Computed values

Compound  Space group  Theory  Remark  Result
HfTi4Mn  P-1  r²SCAN  -  cell volume V (Z = 1) 99.70 Å³
AlBNAs  R3m  LAK  -  cell volume V (hexagonal axes, Z = 3) 151.5 Å³
MgScSe2  R-3m  HSE  -  cell volume V (hexagonal axes, Z = 3) 243.6 Å³
Hf2GaN  R3m  SCAN  -  cell volume V (hexagonal axes, Z = 3) 181.3 Å³
orthorhombic silicon diselenide  Ibam  HSE06+D3  doubtful: it relaxed to a cell whose proportions differ from the given one's by over 8%  cell volume V 359.6 Å³; number of atoms in the cell 12
Pb4CdSeTe4  R3m  revTPSS  -  cell volume V (hexagonal axes) 949.4 Å³; number of atoms in the cell 30
Mg2Ir3Ga  R-3m  MS-PBEl  -  cell volume V (hexagonal axes, Z = 3) 288.1 Å³
thorium disilicide  I41/amd  r²SCAN  -  cell volume V (Z = 4) 246.2 Å³; volume per atom 20.52 Å³
Li2Mg27Zn8Hf2O40  P1  r²SCAN  -  cell volume V 756.8 Å³; number of atoms in the cell 79
Li3CuS2  P-4m2  GGA-PBE  -  cell volume V (Z = 1) 89.28 Å³
Li3ZnAlS4  P21  r²SCAN  -  cell volume V (18 atoms) 332.5 Å³
Li2AgAuZrS4  I222  TM  -  cell volume V (Z = 2) 380.1 Å³
Nb2W3Al  R-3m  HSE12s  -  cell volume V (hexagonal axes, 18 atoms) 300.8 Å³; volume per atom 16.71 Å³
CdIn2GeO6  P-6m2  GGA-PBEsol  -  cell volume V 130.9 Å³; number of formula units Z 1
Mn4RhPt  F-43m  TM  not the ground state  cell volume V (24 atoms) 291.2 Å³; volume per atom 12.13 Å³
Ge3Sn  P-4m2  GFN1-xTB (tight binding)  -  cell volume V (4 atoms) 104.3 Å³